When PdLiH (#123) is calculated with BEEF-vdW, the D(E) averaged from about 0.2 eV below to about 0.2 eV above E_F is 0.145 states/eV per atom, the direction-averaged ω_p is 5.487 eV, the ω_p (basal plane) is 5.652 eV, the c-axis unscreened plasma energy is 5.139 eV, the orientationally averaged ρλ figure of merit is 15.60 10⁻¹⁶ Ω m² and the bulk resistivity × MFP, basal plane is 15.77 10⁻¹⁶ Ω m². When AlNdSi2 (#164) (under biaxial strain of +2.4% in the (0001) plane, other dimensions fixed) is calculated with r2SCAN (remark: doubtful: the cell isn't fully relaxed), the D(E) averaged from about 0.2 eV below to about 0.2 eV above E_F is 0.783 states/eV per atom, the spin polarization P close to the Fermi level is 62.63 %, the largest on-site spin moment is 2.990 μB and the ⟨σ_∥⟩ (tension positive) is 4.303 GPa. We ran HSE06 on Pd7V (#225) and found that its D(E) averaged from about 0.2 eV below to about 0.2 eV above E_F is 0.549 states/eV per atom, its spin polarization P close to the Fermi level is 61.92 % and its largest on-site spin moment is 2.384 μB. We ran HSE06 on NbTiHf2N4 (#160) and found that its D(E) averaged from about 0.2 eV below to about 0.2 eV above E_F is 0.304 states/eV per atom. When CdSc2HfO6 (P-6m2) is calculated with HSE06, the D(E) averaged from about 0.2 eV below to about 0.2 eV above E_F is 0.057 states/eV per atom. When ZrSi2 (P6/mmm) is calculated with r2SCAN+rVV10, the D(E) averaged from about 0.2 eV below to about 0.2 eV above E_F is 0.476 states/eV per atom, the mean Fermi speed is 7.964 10⁵ m/s and the energy relative to the Cmcm phase is 366.6 meV atom⁻¹. When Au2GeSe2Te (#44) is calculated with r2SCAN+SOC, the D(E) averaged from about 0.2 eV below to about 0.2 eV above E_F is 0.164 states/eV per atom. We ran PBEsol on iron diboride (FeB2) (#191) and found that its D(E) averaged from about 0.2 eV below to about 0.2 eV above E_F is 0.650 states/eV per atom, its mean Fermi speed is 3.341 10⁵ m/s, its spin polarization P close to the Fermi level is -46.91 %, its G_H is 144.1 GPa, its VRH Young's modulus is 374.1 GPa and its single-crystal elastic constant C11 is 588.2 GPa. We ran PBEsol on the (110) surface of FeN4 (P-1) (7.1 Å film) and found that its D(E) averaged from about 0.2 eV below to about 0.2 eV above E_F is 0.371 states/eV per atom, its largest on-site spin moment is 0.000 μB and its spin polarization P close to the Fermi level is -42.59 %. We ran PBEsol on D019 GaFe3 ((10-10) in-plane biaxial strain of -1.6%) and found that its D(E) averaged from about 0.2 eV below to about 0.2 eV above E_F is 0.784 states/eV per atom, its spin polarization P close to the Fermi level is 21.29 %, its largest on-site spin moment is 2.107 μB, its E_strain is 5.324 meV atom⁻¹ and its ⟨σ_∥⟩ (tension positive) is -4.915 GPa. Experiment gives unstrained GaFe3 (Fm-3m) an ordered moment of 2.18 μB (for Fe, 298 K, site D). When Nb2Ta2CN (#156) ((11-20) in-plane biaxial strain of +1%) is calculated with r2SCAN, the D(E) averaged from about 0.2 eV below to about 0.2 eV above E_F is 0.385 states/eV per atom, the E_strain is 4.214 meV atom⁻¹ and the ⟨σ_∥⟩ (tension positive) is 4.869 GPa. We ran HSE06 on BaAu2B2 (I4/mmm) and found that its D(E) averaged from about 0.2 eV below to about 0.2 eV above E_F is 0.278 states/eV per atom. When Fe4Ti3Mg (#166) is calculated with PBEsol+SOC, the D(E) averaged from about 0.2 eV below to about 0.2 eV above E_F is 0.938 states/eV per atom, the largest on-site spin moment is 0.897 μB and the largest orbital moment magnitude on any atom is 0.050 μB. When Zr2CN (#59) is calculated with r2SCAN, the D(E) averaged from about 0.2 eV below to about 0.2 eV above E_F is 0.205 states/eV per atom. When Pt3ZrSr2Sb4 (#115) ((001) in-plane biaxial strain of -1.2%) is calculated with HSE06, the D(E) averaged from about 0.2 eV below to about 0.2 eV above E_F is 0.380 states/eV per atom. When Pt5Ta (#12) is calculated with vdW-DF3-opt2, the D(E) averaged from about 0.2 eV below to about 0.2 eV above E_F is 0.661 states/eV per atom. When MnHgH6 (#12) is calculated with r2SCAN+rVV10, the D(E) averaged from about 0.2 eV below to about 0.2 eV above E_F is 0.077 states/eV per atom, the spin polarization P close to the Fermi level is 3.09 % and the largest on-site spin moment is 3.140 μB. We ran AM05 on Cr2V (#227) and found that its D(E) averaged from about 0.2 eV below to about 0.2 eV above E_F is 1.368 states/eV per atom. We ran rMS-RPBEl on InCu4Pd (#216) and found that its D(E) averaged from about 0.2 eV below to about 0.2 eV above E_F is 0.328 states/eV per atom. We ran r2SCAN on a (100) film of Fe2RhAu (about 8 Å thick ({110} on the underlying tetragonal axes)) and found that its D(E) averaged from about 0.2 eV below to about 0.2 eV above E_F is 0.774 states/eV per atom, its spin polarization P close to the Fermi level is -68.88 % and its largest on-site spin moment is 3.271 μB. When MgAu2Sn (P4/mmm) is calculated with r2SCAN, the D(E) averaged from about 0.2 eV below to about 0.2 eV above E_F is 0.300 states/eV per atom. When AlGaCuZr (#47) is calculated with HSE12s, the D(E) averaged from about 0.2 eV below to about 0.2 eV above E_F is 0.267 states/eV per atom and the mean Fermi speed is 7.434 10⁵ m/s. When InNbTi (#107) is calculated with rev-vdW-DF2, the D(E) averaged from about 0.2 eV below to about 0.2 eV above E_F is 1.207 states/eV per atom and the mean Fermi speed is 2.349 10⁵ m/s. When CaCuF6 (R-3) (-1.6% biaxial strain in the (0001) plane) is calculated with HSE06 (remark: doubtful: the average over energy may be far from the value at the Fermi level itself, and can even change the other way), the D(E) averaged from about 0.2 eV below to about 0.2 eV above E_F is 0.588 states/eV per atom. When PtHf8 (#139) is calculated with PBEsol, the D(E) averaged from about 0.2 eV below to about 0.2 eV above E_F is 1.361 states/eV per atom. When Al2Ga2N3P (#8) is calculated with AM05, the D(E) averaged from about 0.2 eV below to about 0.2 eV above E_F is 0.030 states/eV per atom. When RuNiCaGe2 (#119) is calculated with r2SCAN, the D(E) averaged from about 0.2 eV below to about 0.2 eV above E_F is 0.338 states/eV per atom. We ran WC on FeCu5 (#65) and found that its D(E) averaged from about 0.2 eV below to about 0.2 eV above E_F is 0.776 states/eV per atom, its spin polarization P close to the Fermi level is -63.84 % and its largest on-site spin moment is 2.669 μB. We ran LAK on Ru9Pt (P-6m2) (at 10 GPa) and found that its D(E) averaged from about 0.2 eV below to about 0.2 eV above E_F is 0.815 states/eV per atom. We ran WC on Ga5PtU (#123) and found that its D(E) averaged from about 0.2 eV below to about 0.2 eV above E_F is 0.889 states/eV per atom and its spin polarization P close to the Fermi level is 56.45 %. When Cu4MgP2 (#166) (uniaxially strained by +1% along [11-20]) is calculated with PBEsol, the D(E) averaged from about 0.2 eV below to about 0.2 eV above E_F is 0.152 states/eV per atom, the E_strain is 0.335 meV atom⁻¹ and the uniaxial stress (tension positive) is 0.800 GPa. We ran r2SCAN on Co2MnNiB2 (Fmm2) (+1.5% shear strain between [001] and [100]) and found that its D(E) averaged from about 0.2 eV below to about 0.2 eV above E_F is 0.293 states/eV per atom, its spin polarization P close to the Fermi level is -26.25 %, its largest on-site spin moment is 3.178 μB, its E_strain is 0.869 meV atom⁻¹ and its τ is 2.056 GPa.